rev-vdW-DF2 run on WV3S4Se2Te2 [P3m1] finished: density of electronic states g(E) within roughly 0.4 eV on either side of the Fermi level = 0.533 states/eV per atom, spin polarization near the Fermi level = -15.64 %, maximum atom-resolved spin moment = 0.855 Bohr magnetons
DFT (PBEsol) run on La6CoSn2 [P-62m] finished: density of electronic states g(E) within roughly 0.4 eV on either side of the Fermi level = 1.212 states/eV per atom, polycrystalline shear modulus in the Voigt-Reuss-Hill approximation = 17.54 GPa, VRH Young's modulus = 47.13 GPa, C11 = 75.14 GPa, C12 = 40.40 GPa, C13 = 39.69 GPa